Simulation summary

According to PBEsol+DMFT, tetragonal Pd<sub>2</sub>BaSb<sub>2</sub> (space group I4/mmm, #139) has an electronic heat capacity coefficient γ of 4.710 mJ/(mol K²).
At the PBEsol level, tetragonal ordered In<sub>2</sub>P<sub>0.5</sub>As<sub>0.5</sub>Bi (space group P-42m, #111) shows a lowest optical phonon at the zone centre (negative if imaginary) of 31.18 cm⁻¹, a mean linear thermal expansion coefficient at 300 K of 2.891 10⁻⁶/K, a mean Grüneisen parameter at 300 K of 0.319, a heat capacity at constant pressure at 300 K of 95.88 J/(mol K) and an entropy at 298.15 K of 177.20 J/(mol K).
At the r²SCAN level, orthorhombic CrEu<sub>3</sub>O<sub>6</sub> (space group Cmc2<sub>1</sub>, #36) shows an energy above hull of 17 meV/atom, a cohesive energy of 5.70 eV/atom, a states at Fermi level of 0.98 per eV per atom, an unenhanced Sommerfeld coefficient of 23.1 mJ/(mol K²) and a density of 6.83 g/cm³.
According to r2SCAN+rVV10, SrBiAuSe3 (space group P21/m) has an energy above hull of 68 meV/atom, a cohesive energy of 3.66 eV/atom, a states at Fermi level of 0.08 per eV per atom, an unenhanced Sommerfeld coefficient of 1.14 mJ/(mol K²), a density of 7.79 g/cm³ and a formation energy with spin-orbit coupling of -0.883 eV/atom.
According to r2SCAN+rVV10, AlSiAsSe (space group P3m1) has a vibrational entropy (50 K) of 12.4 J/(mol K), a vibrational entropy (100 K) of 36.8 J/(mol K), a vibrational entropy (200 K) of 80.0 J/(mol K), a vibrational entropy (298 K) of 112.8 J/(mol K), a vibrational entropy (600 K) of 178.0 J/(mol K) and a vibrational entropy (1000 K) of 227.6 J/(mol K).
At the r²SCAN level, Sc8RhAu2 (space group C2/m) shows an energy above hull of 13 meV/atom, a cohesive energy of 4.63 eV/atom, a states at Fermi level of 0.38 per eV per atom, an unenhanced Sommerfeld coefficient of 9.9 mJ/(mol K²), a density of 6.11 g/cm³ and a formation energy with spin-orbit coupling of -0.606 eV/atom.
According to r2SCAN+U, harmonic, ScV3O9 (space group C2/c) has a ratio of the lowest phonon gap's upper edge to its lower (1 if there is no gap) by r2SCAN+U of 1.12, a zero-point energy by r2SCAN+U of 75.3 meV per atom and a vibrational entropy at 298 K by r2SCAN+U of 272 J/(mol K).
At the r²SCAN level, monoclinic ZnAc<sub>3</sub>Ge (space group C2/m, #12) shows an energy above hull of 81 meV/atom, a cohesive energy of 3.62 eV/atom, a states at Fermi level of 0.77 per eV per atom, an unenhanced Sommerfeld coefficient of 9.10 mJ/(mol K²), a density of 7.99 g/cm³ and a formation energy with spin-orbit coupling of -0.433 eV/atom.
According to r²SCAN, TiNiIrZn (space group I-4m2) has an energy above hull of 0.0 meV/atom, a cohesive energy of 5.10 eV/atom, a states at Fermi level of 0.34 per eV per atom, an unenhanced Sommerfeld coefficient of 3.20 mJ/(mol K²), a density of 11.38 g/cm³ and a formation energy with spin-orbit coupling of -0.608 eV/atom.
At the PBEsol+DMFT level, TiMoCo3Pt3 (space group P-4m2) (-2.25% biaxial strain in the (001) plane) shows an electronic heat capacity coefficient γ of 46.672 mJ/(mol K²).
At the r²SCAN level, orthorhombic Sc<sub>3</sub>Se (space group Cmcm, #63) shows a lowest optical phonon at the zone centre (negative if imaginary) of 108.0 cm⁻¹, a mean linear thermal expansion coefficient at 300 K of 12.05 10⁻⁶/K, a mean Grüneisen parameter at 300 K of 1.398, a heat capacity at constant pressure at 300 K of 97.76 J/(mol K) and an entropy at 298.15 K of 127.96 J/(mol K).
According to r²SCAN, monoclinic Cu<sub>2</sub>RhNi (space group C2/m, #12) has an energy above hull of 52 meV/atom, a cohesive energy of 4.42 eV/atom, a states at Fermi level of 0.87 per eV per atom, an unenhanced Sommerfeld coefficient of 8.24 mJ/(mol K²) and a density of 10.08 g/cm³.
At the r²SCAN level, tetragonal Ag<sub>5</sub>Zr<sub>3</sub> (space group P4/mmm, #123) shows an energy above hull of 72 meV/atom, a cohesive energy of 3.95 eV/atom, a states at Fermi level of 0.49 per eV per atom, an unenhanced Sommerfeld coefficient of 9.12 mJ/(mol K²) and a density of 8.66 g/cm³.
According to r2SCAN+rVV10, glassy AlSiTiBaO<sub>x</sub> (Al:Si:Ti:Ba = 45:35:13:7) (remark: a learned potential made the glass) has a vibrational entropy at 300 K of 1.85 k_B per atom and a zero-point energy of 91.6 meV/atom.
According to PBEsol+DMFT, rhombohedral Al<sub>3</sub>CuRh<sub>4</sub> (space group R-3m, #166) has an electronic heat capacity coefficient γ of 7.376 mJ/(mol K²).
According to r²SCAN, tetragonal In<sub>5</sub>PtMg (space group P4/mmm, #123) has an energy above hull of 82 meV/atom, a cohesive energy of 3.01 eV/atom, a states at Fermi level of 0.41 per eV per atom, an unenhanced Sommerfeld coefficient of 6.72 mJ/(mol K²), a density of 8.11 g/cm³ and a formation energy with spin-orbit coupling of -0.231 eV/atom.
According to r²SCAN, Cr2Mn3Al (space group P4/mmm) has an energy above hull of 44 meV/atom, a cohesive energy of 3.46 eV/atom, a states at Fermi level of 0.65 per eV per atom, an unenhanced Sommerfeld coefficient of 9.24 mJ/(mol K²) and a density of 5.75 g/cm³.
At the r2SCAN+U+rVV10 level, triclinic C<sub>2</sub>H<sub>14</sub>CuF<sub>8</sub>N<sub>2</sub>O<sub>4</sub>V<sub>2</sub> (space group P-1, #2) shows an isochoric heat capacity (50 K) of 76 J/(mol K), an isochoric heat capacity (100 K) of 188 J/(mol K), an isochoric heat capacity (200 K) of 333 J/(mol K), an isochoric heat capacity (298 K) of 419 J/(mol K), an isochoric heat capacity (600 K) of 568 J/(mol K) and an isochoric heat capacity (1000 K) of 667 J/(mol K).
At the r²SCAN level, Pt2Al shows a volume change on forming from the elements of -5.70 %, a heat of formation of -262.2 kJ/mol and an energy above competing phases of -6.0 kJ/mol.
According to r²SCAN, monoclinic SnFe<sub>5</sub> (space group C2/m, #12) has an energy above hull of 35 meV/atom, a cohesive energy of 4.40 eV/atom, a states at Fermi level of 0.47 per eV per atom, an unenhanced Sommerfeld coefficient of 6.72 mJ/(mol K²), a density of 8.40 g/cm³ and a formation energy with spin-orbit coupling of 0.036 eV/atom.
According to r²SCAN, monoclinic Ac<sub>2</sub>CN<sub>2</sub>S<sub>2</sub> (space group C2/m, #12) has an isochoric heat capacity (50 K) of 39.9 J/(mol K), an isochoric heat capacity (100 K) of 85.4 J/(mol K), an isochoric heat capacity (200 K) of 125.3 J/(mol K), an isochoric heat capacity (298 K) of 140.0 J/(mol K), an isochoric heat capacity (600 K) of 158.2 J/(mol K) and an isochoric heat capacity (1000 K) of 166.6 J/(mol K).
At the r2SCAN+rVV10 level, tetragonal BiCoLa<sub>3</sub> (space group I4/mcm, #140) shows an energy above hull of 53 meV/atom, a cohesive energy of 4.58 eV/atom, a states at Fermi level of 0.55 per eV per atom, an unenhanced Sommerfeld coefficient of 6.50 mJ/(mol K²), a density of 7.64 g/cm³ and a formation energy with spin-orbit coupling of -0.516 eV/atom.
At the r²SCAN level, Sc2CoAgSn2 (space group P3m1) shows an energy above hull of 39 meV/atom, a cohesive energy of 4.14 eV/atom, a states at Fermi level of 0.49 per eV per atom, an unenhanced Sommerfeld coefficient of 6.96 mJ/(mol K²), a density of 6.82 g/cm³ and a formation energy with spin-orbit coupling of -0.450 eV/atom.
According to r2SCAN+rVV10, CdGaSbTe (space group R3m) has an isochoric heat capacity (50 K) of 44.8 J/(mol K), an isochoric heat capacity (100 K) of 75.2 J/(mol K), an isochoric heat capacity (200 K) of 92.4 J/(mol K), an isochoric heat capacity (298 K) of 96.4 J/(mol K), an isochoric heat capacity (600 K) of 98.8 J/(mol K) and an isochoric heat capacity (1000 K) of 99.6 J/(mol K).
At the PBEsol+DMFT level, HfTaV2S8 (space group P2/m) shows an electronic heat capacity coefficient γ of 57.88 mJ/(mol K²).
According to r2SCAN+rVV10, monoclinic Pu<sub>2</sub>SrNaTe<sub>4</sub> (space group P2/m, #10) has an energy above hull of 9 meV/atom, a cohesive energy of 4.12 eV/atom, a states at Fermi level of 0.81 per eV per atom, an unenhanced Sommerfeld coefficient of 15.28 mJ/(mol K²), a density of 6.79 g/cm³ and a formation energy with spin-orbit coupling of -1.516 eV/atom.
At the r2SCAN+rVV10 level, chalcopyrite SnCdAs<sub>2</sub> shows an energy above hull of 0.0 meV/atom, a cohesive energy of 2.91 eV/atom, a states at Fermi level of 0.001 per eV per atom, an unenhanced Sommerfeld coefficient of 0.012 mJ/(mol K²), a density of 5.65 g/cm³ and a formation energy with spin-orbit coupling of -0.180 eV/atom. Measurements on SnCdAs2 (I-42d) find a density of 5.72 g/cm³ (chalcopyrite) and a formation enthalpy of -60.7 kJ/mol.
According to PBEsol+DMFT, Ru2O3 (space group Cmcm) has an electronic heat capacity coefficient γ of 10.735 mJ/(mol K²).
According to PBEsol+DMFT, a two-dimensional structure of monoclinic PtVS<sub>4</sub> (space group C2/m, #12) (2 layers) has an electronic heat capacity coefficient γ of 16.278 mJ/(mol K²).
According to PBEsol+DMFT, D022 VNi3 (space group I4/mmm) has an electronic heat capacity coefficient γ of 7.644 mJ/(mol K²).
According to PET-MAD, harmonic, at constant volume, on a structure that the potential relaxed and DFT didn't, hexagonal Al<sub>2</sub>RuSi (space group P6<sub>3</sub>/mmc, #194) has a harmonic heat capacity at 298 K by a learned potential of 86.8 J/(mol K).
According to r²SCAN, trigonal SrSbAsO<sub>6</sub> (space group P312, #149) has an isochoric heat capacity (50 K) of 25.2 J/(mol K), an isochoric heat capacity (100 K) of 63.0 J/(mol K), an isochoric heat capacity (200 K) of 123.3 J/(mol K), an isochoric heat capacity (298 K) of 162.0 J/(mol K), an isochoric heat capacity (600 K) of 204.3 J/(mol K) and an isochoric heat capacity (1000 K) of 216.9 J/(mol K).